DFT results

According to r2SCAN, the titanium bismuth phosphide Ti6Bi2P [P-62m] has a distance between the nearest titanium and phosphorus atoms of 2.47 Å and a distance between the nearest titanium and bismuth atoms of 2.85 Å.